Q: What does r²SCAN+rVV10 give for rubidium magnesium iodide (R$\bar{3}$)?
A: The unit cell volume (hexagonal axes) is 1247 Å³ and the number of formula units Z is 6.

Task: estimate the PET-OMat-S (machine-learned potential) result for InAl2PAs2 (I-4m2).
Answer: conventional cell volume 292.4 Å³ and number of atoms in the cell 12

Task: estimate the optB88-vdW result for indium fluoride (R$\bar{3}$c).
Answer: unit cell volume (hexagonal axes) 349.1 Å³ and number of formula units Z 6

Task: estimate the DFT (r2SCAN) result for Lu$_{2}$CdO$_{4}$ (Fd$\bar{3}$m).
Answer: cell volume V 818.7 Å³ and number of formula units Z 8